Simulation summary

gallium oxyhydroxide (R3m) by r²SCAN+D4 -> unit-cell volume (hexagonal axes) 104.4 Å³, number of formula units Z 3
Ba<sub>3</sub>SiO (Pnma) by r²SCAN+rVV10 -> unit-cell volume 607.6 Å³, number of atoms in the cell 20
CdNa<sub>2</sub>Cl<sub>4</sub> (Cmmm) by r²SCAN+D3(BJ) -> unit-cell volume 338.0 Å³, number of atoms in the cell 14
AgLi<sub>3</sub>Cl<sub>4</sub> (I-42m) by DFT (PBEsol) -> unit-cell volume 341.1 Å³, number of atoms in the cell 16
Na<sub>3</sub>Sc<sub>2</sub>B<sub>3</sub>O<sub>9</sub> (R-3c) by r2SCAN meta-GGA -> unit-cell volume (hexagonal axes) 1276 Å³, number of atoms in the cell 102
Ga<sub>2</sub>Cd<sub>2</sub>Te<sub>5</sub> (C2) by r²SCAN+rVV10 -> unit-cell volume 586.8 Å³, number of formula units Z 2
WCu<sub>4</sub>O<sub>5</sub> (Pma2) by r2SCAN meta-GGA -> unit-cell volume (20 atoms) 259.6 Å³
Fe<sub>6</sub>Pd (C2/m) by DFT (PBEsol) -> unit-cell volume (Z = 2) 165.5 Å³
NbKTeO<sub>6</sub> (Pnma) by r2SCAN meta-GGA -> unit-cell volume 543.6 Å³, number of formula units Z 4, volume per atom 15.10 Å³
BeHg<sub>3</sub>CdSTe<sub>4</sub> (Pm) by PET-OMAD-S (machine-learned potential) -> unit-cell volume (20 atoms) 600.5 Å³
ZrCeBa<sub>2</sub>O<sub>6</sub> (P4/mmm) by MACE-MPA-0 (machine-learned potential) -> unit-cell volume (10 atoms) 166.5 Å³
Cu3Au-type MgPt<sub>3</sub> by AM05 -> unit-cell volume 59.39 Å³, number of formula units Z 1
manganese selenide (R-3m) by PET-OMat-S (machine-learned potential) -> unit-cell volume (hexagonal axes) 119.6 Å³, number of formula units Z 3, volume per atom 19.93 Å³
Be<sub>2</sub>TiScSi<sub>2</sub> (P-3m1) by r2SCAN meta-GGA -> unit-cell volume (6 atoms) 82.62 Å³
CdZn2HgSe4 (I-4) by HSE06 hybrid DFT -> unit-cell volume 415.7 Å³, number of formula units Z 2
Al15WO24 (R32) by r2SCAN meta-GGA -> unit-cell volume (hexagonal axes, Z = 6) 2088 Å³, volume per atom 8.700 Å³
LaZrCo2 (P4/mmm) by HSE12s -> unit-cell volume 74.32 Å³, number of formula units Z 1
NbPdGa (P-6m2) by r²SCAN+SOC -> unit-cell volume (3 atoms) 47.17 Å³
Re<sub>3</sub>Ta<sub>3</sub>Si<sub>2</sub>B (P-62m) by r2SCAN meta-GGA -> unit-cell volume (9 atoms) 125.2 Å³, volume per atom 13.91 Å³
WTa<sub>2</sub>Hf<sub>3</sub>N<sub>6</sub> (P-6) by MACE-MPA-0 (machine-learned potential) -> unit-cell volume 140.0 Å³, number of atoms in the cell 12, volume per atom 11.67 Å³
Ga2As2H2ICl (R3m) by HSE06+D3 -> unit-cell volume (hexagonal axes, Z = 3) 535.7 Å³, volume per atom 22.32 Å³
KLiLa5MoTc4O18 (P1) by HSE06 hybrid DFT -> unit-cell volume 374.4 Å³, number of formula units Z 1, volume per atom 12.48 Å³
BiSb<sub>3</sub> (R-3m) by optB86b-vdW -> unit-cell volume (hexagonal axes, 24 atoms) 779.3 Å³
BiSbF (C2/m) by r²SCAN+rVV10 -> unit-cell volume (144 atoms) 3567 Å³